Formula & Space group & Method & Result \\
\hline
BaSr3N4Cl2 & P1 & PET-OMAD-S (machine-learned potential) & cell volume 201.6 Å³; number of formula units Z 1 \\
potassium bismuthate & R$\bar{3}$c & MACE-MPA-0+D3(BJ) (machine-learned potential) & cell volume (hexagonal axes) 458.9 Å³; number of formula units Z 6; volume per atom 15.30 Å³ \\